Calculated properties

When tetragonal zinc molybdenum nitride (Zn3MoN4) (I-42m, tetragonal) is calculated with r2SCAN+rVV10, the magnetization M is 0.00 μB per atom.

When tetragonal niobium cobalt silicide (NbCo2Si2) (I4/mmm, tetragonal) is calculated with DFT (r2SCAN), the magnetization M is 0.00 μB per atom.

When monoclinic BiB2O4F (Cm, monoclinic) is calculated with hybrid DFT (HSE06), the magnetization M is 0.00 μB per atom.

We ran DFT (r2SCAN) on orthorhombic rubidium lithium vanadium oxide (Rb2LiVO4) (Cmc21, orthorhombic) and found that its magnetization M is 0.00 μB per atom.

When monoclinic potassium scandium double tungstate (P2/c, monoclinic) is calculated with DFT (r2SCAN), the magnetization M is 0.00 μB per atom.

We ran DFT (r2SCAN) on rhombohedral AuPSe (R-3, rhombohedral) and found that its magnetization M is 0.00 μB per atom.

When trigonal platinum hafnium oxide (Pt2HfO6) (P-31m, trigonal) is calculated with DFT (r2SCAN), the magnetization M is 0.00 μB per atom.

We ran DFT (r2SCAN) on trigonal Sc2NaO2N (P-3m1, trigonal) and found that its magnetization M is 0.00 μB per atom.

When hexagonal tin fluoride (SnF) (P6/mmm, hexagonal) is calculated with vdW-DF-cx, the magnetization M is 0.00 μB per atom.

We ran DFT (r2SCAN) on Mg4CdTe5 (R3m) and found that its magnetization M is 0.00 μB per atom.

We ran DFT (r2SCAN) on orthorhombic lithium scandium ruthenium carbide (LiSc2RuC4) (Immm, orthorhombic) and found that its magnetization M is 0.00 μB per atom.

We ran r2SCAN+rVV10 on CeN (Fm-3m) and found that its magnetization M is 0.33 μB per atom.

We ran DFT (PBEsol) on Li2CaSi (Fm-3m) and found that its magnetization M is 0.00 μB per atom.

When Pu2C3-type lutetium sesquicarbide is calculated with DFT (r2SCAN), the magnetization M is 0.00 μB per atom.

We ran HSE06+D3 on monoclinic ZrPo3Cl6 (P2, monoclinic) and found that its magnetization M is 0.00 μB per atom.

We ran DFT (r2SCAN) on tetragonal lanthanum platinum nitride (La2PtN2) (I4/mmm, tetragonal) and found that its magnetization M is 0.00 μB per atom.

We ran hybrid DFT (HSE06) on hexagonal lanthanum scandium chloride (La2ScCl9) (P63, hexagonal) and found that its magnetization M is 0.00 μB per atom.

When cubic intermetallic ScCu4Zn (F-43m, cubic) is calculated with DFT (PBE), the magnetization M is 0.00 μB per atom.

When monoclinic sodium molybdenum nitride (Na3MoN3) (Cc, monoclinic) is calculated with DFT (r2SCAN), the magnetization M is 0.00 μB per atom.

When LaNbO4 (I41/a) is calculated with DFT (PBEsol), the magnetization M is 0.00 μB per atom.

When rhombohedral magnesium beryllium nitride (MgBeN) (R-3m, rhombohedral) is calculated with r2SCAN+rVV10, the magnetization M is 0.00 μB per atom.

When orthorhombic hafnium carbodiimide (Pbcn, orthorhombic) is calculated with DFT (r2SCAN), the magnetization M is 0.00 μB per atom.

We ran r2SCAN+rVV10 on orthorhombic Pb4SeBr6 (Imm2, orthorhombic) and found that its magnetization M is 0.00 μB per atom.

When a slab model of the (001) surface of iron diantimonide (about 8 Å thick, with Ni for the outermost Fe) is calculated with DFT (r2SCAN), the magnetization M is 0.34 μB per atom.

We ran DFT (r2SCAN) on Be2SiON2 (P63mc) and found that its magnetization M is 0.00 μB per atom.

When rhombohedral CaB2CrO6 (R-3, rhombohedral) is calculated with DFT (r2SCAN), the magnetization M is 0.20 μB per atom.

We ran r2SCAN+rVV10 on NiTa2Te5 (Cmcm) and found that its magnetization M is 0.00 μB per atom.

We ran DFT (PBEsol) on cubic Ca2SbBr (Fm-3m, cubic) and found that its magnetization M is 0.00 μB per atom.

When CsCdP7 (P321) is calculated with DFT (r2SCAN), the magnetization M is 0.00 μB per atom.

When tetragonal NpGe2Si (P4/mmm, tetragonal) is calculated with DFT (r2SCAN), the magnetization M is 0.00 μB per atom.

When tetragonal lithium silver chromium oxide (Li3AgCr2O8) (P-4, tetragonal) is calculated with DFT (r2SCAN), the magnetization M is 0.00 μB per atom.

We ran DFT (r2SCAN) on K2Ca2Fe4O9 (P4/mmm) and found that its magnetization M is 0.00 μB per atom.